Simulation summary

| compound | symmetry | case | theory | remark | result |
|---|---|---|---|---|---|
| Cs3WCl7 | P4/mbm | - | r2SCAN+U+rVV10 | - | sizes of spin moments (with spin-orbit coupling, W) 1.23 μB |
| NpZrN2Te | P21/m | - | HSE06 | - | calculated band gap 1.52 eV |
| Y6Sb2Te3S | C2/m | - | r2SCAN+rVV10 | - | plasma frequency 2.44 eV; rms Fermi velocity 4.57 ×10⁵ m/s; resistivity times mean free path 39.8 ×10⁻¹⁶ Ω m²; lowest plasma frequency 1.80 eV; highest plasma frequency 3.12 eV; resistivity times mean free path along best axis 24.9 ×10⁻¹⁶ Ω m² |
| monoclinic NiCo2Se4 | - | - | r2SCAN | metallic, and in good metals electrons carry most of the heat | bulk over shear modulus 1.72; longitudinal sound speed 4.52 km/s; transverse sound speed 2.59 km/s; mean sound speed 2.88 km/s; Debye temperature 335 K; minimum lattice thermal conductivity 0.83 W/(m K) |
| Mg2NiI6 | P-31m | - | HSE06 | - | calculated layer band gap 2.93 eV |
| Nb4VMo | P-3m1 | - | r2SCAN | - | colour CIELAB (L*) 82; colour CIELAB (a*) 0.00; colour CIELAB (b*) 2; colour CIELAB (C*) 2 |
| BaMg2As2O8 | R-3 | W dopant on an As site, 1 out of 8 | r2SCAN | - | net spin moment of the cell 0.978 μB |
| BiAlTeO6 | P-31c | at a temperature of 600 K | r2SCAN | - | lattice thermal conductivity 3.4 W/(m K); isotopically pure lattice thermal conductivity 3.4 W/(m K); lattice thermal conductivity in 100 nm grains 2.8 W/(m K); lattice thermal diffusivity 1.1 mm²/s; isochoric heat capacity 3.04 MJ/(m³ K); heat capacity weighted anharmonic linewidth percent of frequency 2.7 |